{"compound": "Rb₂IBrF₂", "space_group": "Cmcm", "method": "PBEsol", "unit cell volume [Å³]": 667.0, "number of atoms in the cell": 24}